Simulation summary

Within r²SCAN, Zr₂FeCoIr₂Al₂ in P-4m2, no. 115 is found to have a nearest-neighbour Co–Al distance of 2.69 Å, a nearest-neighbour Fe–Al distance of 2.69 Å, a nearest-neighbour Ir–Al distance of 2.69 Å, a nearest-neighbour Zr–Fe distance of 2.69 Å and a nearest-neighbour Zr–Ir distance of 2.69 Å.

TaNbGe in Pnma, no. 62 was studied in r²SCAN (remark: metallic, and in good metals electrons carry most of the heat), where its K/G equals 1.88, its vl equals 5.48 km/s, its transverse sound velocity equals 3.06 km/s, its vm equals 3.41 km/s, its Debye temperature θD equals 394 K and its κL,min equals 0.98 W/m·K.

Bi(0001) on Ta2O5(110) (B-type pentoxide structure) was studied in r2SCAN+rVV10 (remark: this method failed a lab check: a work of adhesion's change between two substrates), where its interface separation energy equals 0.42 J/m², its work of adhesion (capped at twice the metal surface energy) equals 0.42 J/m² and its Young contact angle θY equals 70 degrees.

C9H9N5O3 in Cc was studied in r2SCAN+rVV10, where its me* equals 21.00 m0.

Within r²SCAN, BaTcO₄Cl in C2/m, no. 12 is found to have an energy separation between the two highest valence bands of 0.15 eV.

An oxygen divacancy in ferroelectric orthorhombic HfO₂ was studied in PBE0, where its ε(4+/2+) − Ev equals 4.05 eV, its ε(2+/1+) − Ev equals 4.12 eV, its ε(1+/0) − Ev equals 4.31 eV, its ε(0/2-) − Ev equals 5.58 eV and its ε(2-/4-) − Ev equals 5.81 eV.

Within r2SCAN+rVV10, RbCoCrTe₃ in P2₁/m, no. 11 is found to have a closest Co–Co contact distance of 2.56 Å, a nearest-neighbour Co–Te distance of 2.59 Å, a nearest-neighbour Cr–Te distance of 2.74 Å and a nearest-neighbour Rb–Te distance of 3.60 Å.

Within r2SCAN+rVV10, C₁₆H₁₂N₂O in P1, no. 1 is found to have a mean Bader charge on carbon atoms of 0.19 e, a mean Bader charge on hydrogen atoms of 0.06 e, a mean Bader charge on oxygen atoms of -1.19 e and a mean Bader charge on nitrogen atoms of -1.26 e.